r²SCAN+rVV10 predicts that monoclinic YAlTe2 (Pm) has a band gap pressure coefficient of -49.2 meV/GPa, a computed band-gap deformation potential dE_g/d ln V of 2.74 eV, a computed V(∂Eg^dir/∂V) of 2.65 eV and a bulk modulus −V(∂P/∂V) of 55.7 GPa.
r²SCAN predicts that tetragonal PdZn2Al (P4/mmm) has a hyperbolic window width of 0.00 eV and an interband ε2 averaged over 800–2500 nm of 17.